compound & space group & case & method & remark & result \\
\hline
(NH$_4$)$_2$VOF$_4$ & Pna2$_1$ & - & r2SCAN+U+rVV10 & - & bulk modulus B 37 GPa \\
P-3m1 Tm2O2S(01-11) on I41/a BaMoO4(101) & - & - & r2SCAN+rVV10 & - & work of separation 0.69 J/m2; d$_{min}$ (film–substrate) 2.38 Å; interfacial dipole shift 2.57 eV \\
Bi3Mg6InAl2Te6 & P31m & - & r2SCAN+rVV10 & - & ΔE$_f$ -0.7 eV atom⁻¹ \\
AlOs$_2$O$_6$ & P4$_2$/mnm & - & DFT-r2SCAN & - & net magnetization 0.1 μB per atom \\
Fe$_7$Pb & I4/mmm & - & optB86b-vdW & doubtful: it includes the strain energy of another functional's geometry & ΔE$_f$ 0.2 eV atom⁻¹ \\
UPd2Al3 & P6/mmm & - & PBEsol+D3(BJ)-ATM & not the ground state & net magnetization 0.3 μB per atom \\
CsErO$_2$ & P6$_3$/mmc & - & DFT-r2SCAN & - & shear modulus G 47 GPa; Young modulus 121 GPa \\
rhombohedral InSe(0001) covered by trigonal Hf$_2$N$_2$S(0001) & - & - & r2SCAN+rVV10 with HSE06 band edges & - & barrier height for holes going from Hf$_2$N$_2$S to InSe -0.379 eV; barrier height for electrons going from InSe to Hf$_2$N$_2$S 0.247 eV \\
YSi$_2$TaO$_8$ & I$\bar{4}$ & - & DFT-PBEsol & - & volume per atom 10 Å³/atom \\
CaCo$_2$In$_9$ & P6/mmm & - & DFT-r2SCAN & - & absolute value of the nuclear quadrupole coupling constant of cobalt 11.0 MHz; highest zero-field quadrupole resonance frequency of the Co nuclei 2.35 MHz \\
BiTi2TaO8 & C2/m & - & DFT-r2SCAN & - & elastic constant C$_{46}$ 1.8 GPa \\
C$_9$H$_7$BrO$_2$ & P1 & - & r2SCAN+rVV10 & - & elastic constant C$_{24}$ -1.3 GPa; elastic constant C$_{25}$ 0.5 GPa; elastic constant C$_{26}$ -0.2 GPa; elastic constant C$_{34}$ -1.7 GPa; elastic constant C$_{35}$ -2.6 GPa; elastic constant C$_{36}$ -1.2 GPa \\
Ba4CuZn & P4/mmm & - & r2SCAN+rVV10 & - & width of the energy range where the principal components of Re ε differ in sign 0.00 eV; average imaginary part of the interband relative permittivity (800–2500 nm) 24 \\
Ca$_2$CoZrO$_6$ & P2$_1$/c & - & r2SCAN+U & - & Co 3d electron count per atom (filled states) 6.9; cobalt 3d band centre (filled states only, valence band top at zero) -3.48 eV; Zr 4d electron count per atom (filled states) 1.9; zirconium 4d band centre (filled states only, valence band top at zero) -3.01 eV; O 2p electron count per atom (filled states) 5.1; oxygen 2p band centre (filled states only, valence band top at zero) -2.02 eV \\
Rh$_2$Pd$_3$Pt$_3$ & Pmmm & - & DFT-r2SCAN & - & average Bader volume per Rh atom 14.1 Å³; average Bader volume per Pd atom 14.0 Å³; average Bader volume per Pt atom 16.2 Å³ \\
YHf$_2$Cu$_6$ & P6/mmm & - & DFT-r2SCAN & - & average Bader volume per Y atom 14.4 Å³; average Bader volume per Hf atom 14.7 Å³; average Bader volume per Cu atom 16.3 Å³ \\
ordered In$_{1.5}$Ga$_{0.5}$AlN$_2$P & C2 & - & SevenNet-l3i5 (machine-learned potential) & - & volume per atom 16 Å³/atom \\
Ca$_2$Pd$_4$SnSb$_3$ & P$\bar{4}$m2 & - & DFT-r2SCAN & - & small-sphere absorption in water over the 400–700 nm range 30 μm²/μm³; small-sphere absorption in water over the 700–1350 nm range 5.8 μm²/μm³ \\
MgPd$_9$Sb$_2$ & P4/mmm & - & DFT-r2SCAN & - & lightness (L*) 84; a* 0.00; b* coordinate in CIELAB colour space -1; C*$_{ab}$ 1 \\
CuGaF$_6$ & R$\bar{3}$ & - & DFT-r2SCAN & - & effective hole mass parallel to the ab plane 18 m_e; m$_h$* along c 8.2 m_e \\
K$_2$Hg(BrO$_3$)$_2$(NO$_3$)$_2$ & Pnnm & - & DFT-r2SCAN & - & electric field gradient (EFG) V$_{zz}$ at potassium nuclei -0.86 ×10²¹ V/m²; K-site field-gradient asymmetry parameter 0.51; absolute value of the nuclear quadrupole coupling constant of potassium 1.26 MHz; highest zero-field quadrupole resonance frequency of the K nuclei 0.657 MHz \\
CuCo$_5$ & Cmmm & - & HSE03 & - & net magnetization 1.6 μB per atom \\
La$_5$Pt$_2$Ge$_5$ & C2/m & - & DFT-r2SCAN & - & small-sphere absorption in water over the 400–700 nm range 15 μm²/μm³; small-sphere absorption in water over the 700–1350 nm range 5.8 μm²/μm³ \\
Ag$_3$TaTe$_2$Se$_2$(100) slab & Cmm2 & Te-terminated, with half a layer of Ag and AgTaSe$_2$ beneath, from the bulk band edges & DFT-HSE06 & - & surface electron affinity (EA) 4.0 eV \\